DFT results

At the DFT-r2SCAN level, HfAs2 (Pnma, orthorhombic) shows a unit cell volume of 225.6 Å³, a number of formula units Z of 4 and a volume per atom of 18.80 Å³.